Stillinger-Weber (force field) predicts that S3Se2Zn5 (C2, No. 5) has a unit cell volume of 424.0 Å³, a number of atoms in the cell of 20 and a volume per atom of 21.20 Å³.
DFT-r2SCAN predicts that CsF7Ga2 (P4/mmm, No. 123) has a conventional cell volume (10 atoms) of 149.9 Å³.